{"compound": "KYTe2O6", "space_group": "No. 62", "system": "r2SCAN-optimized structure", "method": "G0W0 from PBE", "computed band gap [eV]": 5.06}